| compound | symmetry | case | method | remark | result |
|---|---|---|---|---|---|
| TaVO4 | P2_1/c, #14 | - | r2SCAN+U | - | splitting between the top valence band and the next same-spin band 0.00 eV |
| hexagonal Pd2Ge(11-21)/rhombohedral RbIO3(11-20) interface | - | - | r2SCAN+rVV10 | this method failed a lab check: work of separation | interfacial work of separation 0.46 J/m² |
| Pd8AlSb2 | C2/m, #12 | - | r2SCAN meta-GGA | - | unscreened Drude plasma energy 4.47 eV; minimum Drude plasma frequency over polarization directions 3.67 eV; negative of the ratio of the real to the imaginary part of the permittivity at 633 nm 0.29; fraction of incident sunlight absorbed by an opaque specimen 38 %; daylight transmission at 10 nm thickness 28 %; hyperbolic bandwidth 0.00 eV |
| BaCa6Mg2 | P4/mmm, #123 | - | r2SCAN meta-GGA | - | cell length a 5.418 Å; unit-cell parameter c 13.04 Å |
| Pd3Te2 | Ibam | - | r2SCAN meta-GGA | - | unscreened Drude plasma energy 4.21 eV; minimum Drude plasma frequency over polarization directions 3.59 eV; lowest-energy plasmon 16.48 eV; negative of the ratio of the real to the imaginary part of the permittivity at 633 nm 0.44; fraction of incident sunlight absorbed by an opaque specimen 38 %; daylight transmission at 10 nm thickness 34 % |
| Rb5CuSbAs | R3m, #160 | - | r2SCAN meta-GGA | without LO-TO splitting | top zone-centre optical mode 261 cm⁻¹ |
| Mg6In2Al | P-62m, #189 | - | r2SCAN meta-GGA | - | mean Bader atomic volume of magnesium 8.6 Å³; mean Bader atomic volume of indium 48.4 Å³; mean Bader atomic volume of aluminum 48.3 Å³ |
| YIn2CrS6 | R3, #146 | - | r2SCAN shifted to the HSE06 gap | - | n∞ 2.71; electronic contribution to the dielectric constant 7.37; n(589 nm) 3.01; zero-frequency electronic birefringence Δn(0) 0.010; double refraction for 589 nm light 0.018; direct absorption onset at α = 1 μm⁻¹ 2.67 eV |
| Mo2CrMn3 | R-3m, #166 | +0.5% equibiaxial strain in (0001) | DFT (PBEsol) | - | lowest q = 0 optical phonon frequency ν_opt (minus sign if imaginary) 138.2 cm⁻¹ |
| Cs2NaSbClF5 | I4mm | - | DFT (PBEsol) | - | average volume per atom 21 Å^3/atom |
| CaTlSCl | - | sheet, two layers, parallel, Tl over S | DFT-LDA | - | computed direct band gap 1.259 eV |
| ScRhAs | P-62m, #189 | - | r2SCAN meta-GGA | - | average volume per atom 16 Å^3/atom |
| Mg3RhIn2 | Cmmm, #65 | - | r2SCAN meta-GGA | - | wavelength of the reflectance dip 480 nm; dip reflectance 63 % |
| RuAl(110)/rock salt-type KCl(001) stack | - | - | r2SCAN+rVV10 with HSE06 band edges | - | Schottky barrier to the conduction band 2.28 eV |
| Li4CoRuO6 | C2, #5 | - | r2SCAN+U | - | hole mass along the b-axis 5.2 m₀; hole effective mass mh* at 3° from [100] 6.4 m₀; hole effective mass mh* at 3° from the (001) normal 25 m₀ |
| Cs2AuH | Cmcm, #63 | - | r2SCAN+rVV10 | - | modulus of rigidity (G) 6.1 GPa; elastic modulus 15.8 GPa; Poisson's ratio 0.29; crystallographic density Dx 5.35 g cm⁻³; hydrostatic bulk modulus 12.6 GPa; universal elastic anisotropy index 1.1 |
| Na2Cu(CO3)(SO4) | P21/m | - | r2SCAN meta-GGA | - | Cu magnetic moment 0.63 Bohr magnetons |
| R-3m Bi(01-12) on Fm-3m RbI(100) | - | - | r2SCAN+rVV10 | - | closest atomic contact across the interface 3.72 Å; interface dipole 0.403 eV |
| RuAsTe | P2_1/c, #14 | electron carriers | r2SCAN+SOC | The undoped crystal's own electrons and holes change the coefficient by 10 μV/K or more up to 10¹⁸ per cm³ at 900 K, and the second set's often at heavier doping and lower temperature too. Those values hang on the gap, and on giving electrons and holes the same relaxation time. r2SCAN usually makes a gap too narrow. HSE06 gives these bands a gap of 1.60 eV | (PF/τ)_max (300 K) 15 ×10¹⁰ W/(m K² s); (PF/τ)_max (600 K) 39 ×10¹⁰ W/(m K² s); (PF/τ)_max (900 K) 54 ×10¹⁰ W/(m K² s) |
| Ga4SnSb2Te | I-4, #82 | (110) facet | r2SCAN meta-GGA | - | surface energy γ 0.6 J/m² |
| Co3Ni2Ir3 | C2/m, #12 | - | r2SCAN meta-GGA | - | modulus of rigidity (G) 111 GPa; elastic modulus 286 GPa; Poisson's ratio 0.28; crystallographic density Dx 14.7 g cm⁻³; hydrostatic bulk modulus 220 GPa; universal elastic anisotropy index 1.0 |
| Y2NiSi2 | C2/m, #12 | - | HSE06 hybrid DFT | - | computed energy band gap 0.0 eV |
| zinkosite (ZnSO4) | - | (011) facet, a half layer of ZnO2 termination above O | r2SCAN meta-GGA | - | surface energy γ 0.5 J/m² |
| Fe3CrV4O16 | C2, #5 | - | r2SCAN+U | - | density-of-states mass of conduction electrons 10 m₀; conduction band effective density of states Nc at 300 K 8.5e+20 cm⁻³; gap to the next-higher conduction band in the same spin channel 0.01 eV; valence-band density-of-states effective mass 22 m₀; Nv at 300 K 2.7e+21 cm⁻³; splitting between the top valence band and the next same-spin band 0.00 eV |
| chalcopyrite MgSnSb2 | - | silicon on the tin site, substituted fraction x = 1/10 | mBJ | - | computed maximum gap around the Fermi energy 0.927 eV; computed HOMO-LUMO energy gap ΔEHL 0.927 eV |
| MnPd4Au | P-1, #2 | - | r2SCAN meta-GGA | - | average volume per atom 15 Å^3/atom |
| Mg3CoCl8 | R-3m, #166 | 300 K | r2SCAN+U+rVV10 | - | median mean free path (MFP) of heat-conducting phonons 24 nm; median group velocity of heat-carrying phonons 2.8 km/s; median phonon lifetime (heat-carrying modes) 7.3 ps |
| Cs2GdTbTe4 | P-3m1, #164 | - | r2SCAN+rVV10 | - | splitting between the top valence band and the next same-spin band 0.00 eV |
| NaLaGa4S8 | Fddd, #70 | magnesium on the sodium site | r2SCAN with HSE06 band edges | - | donor level (+/0) above Ev 3.13 eV; donor level (+/0) below Ec 0.10 eV |
| MnBPO | Pmc21 | - | r2SCAN meta-GGA | - | Fermi-level density of states 0.065 per eV per atom |
| YFeC | P4_2/mmc, #131 | - | r2SCAN+SOC | - | iron orbital moment m_orb for S ∥ c 0.025 Bohr magnetons; μ_orb of Fe (spins ∥ a) 0.044 Bohr magnetons |
| SrFe(PO4)F2 | P2_1/c, #14 | (001) facet, O termination above O (out of SrPO), F, SrP (out of SrPO) and O2F | r2SCAN+U | - | occupied surface-state energy referenced to the valence band top 0.37 eV; energy separation of unfilled surface states below the conduction-band bottom 0.15 eV; average surface stress (fxx + fyy)/2 (positive in tension) 1.7 N/m |